Calculated properties

[rVV10] ordered HfPtS₁.₅Se₂.₅ (Cm): unit-cell volume (24 atoms) = 546.2 Å³, volume per atom = 22.76 Å³
[MS2] CaCAs₂ (R-3m): cell volume V (hexagonal axes) = 362.5 Å³, number of formula units Z = 3
[LDA] La₂RuAlO₆ (P4/mmm): conventional cell volume = 111.7 Å³, number of atoms in the cell = 10
[PBEsol] Sn2Pb3S2Te3 (Cm): unit cell volume (Z = 2) = 583.4 Å³